Computed values

formula	space group	functional	remark	magnetic moment [μB per formula unit]
V<sub>2</sub>Y<sub>2</sub>O<sub>7</sub>	C2/m, monoclinic	r²SCAN+D3(BJ)	another spin order may be lower	2.00
Au<sub>2</sub>Gd	I4/mmm, tetragonal	r2SCAN	-	0.00